DFT results

compound; space group; case; theory; resistivity from phonons at 300 K (in the basal plane) [μΩ cm]; resistivity from phonons at 300 K (along c) [μΩ cm]; electron-phonon coupling constant λ; electrons' mean free path at 300 K [nm]
TaTiC2; P4/mmm, #123; 1/1 SL; DFT (PBEsol); 14.08; 12.85; 0.478; 7.148